La2Pd4GeAs3 (P-4m2)
functional: r2SCAN
N(E_F): 0.38 per eV per atom

copper arsenide Cu5As (P-62m)
functional: r2SCAN
N(E_F): 0.35 per eV per atom

Zr5CdPb3 (P63/mcm)
functional: r2SCAN
N(E_F): 0.67 per eV per atom

YScIr (C2/m)
functional: r2SCAN
N(E_F): 0.89 per eV per atom

SrIn2Ga (P4/nmm)
functional: r2SCAN
N(E_F): 0.38 per eV per atom

CuInTe2 (Pmn21)
functional: r2SCAN+rVV10
N(E_F): 0.007 per eV per atom

intermetallic Au5Al3 (Cm)
functional: r2SCAN
N(E_F): 0.21 per eV per atom

intermetallic SrPt2Sn2 (P4/nmm)
functional: r2SCAN
N(E_F): 0.41 per eV per atom

titanium molybdenum sulfide TiMoS3 (P2_1/m)
functional: r2SCAN
N(E_F): 0.35 per eV per atom

Y2Pd5Pt5 (Pmmm)
functional: r2SCAN
N(E_F): 0.77 per eV per atom

Cu2MnCl5 (Cm)
functional: r2SCAN+U+rVV10
N(E_F): 0.034 per eV per atom

niobium gallium tin carbide Nb4GaSnC2 (P-6m2)
functional: r2SCAN
N(E_F): 0.45 per eV per atom